First-principles data

Formula & Space group & Functional & Unit cell volume (6 atoms) [Å³] \\
\hline
NbTaN & No. 129 & DFT (PBEsol) & 77.12 \\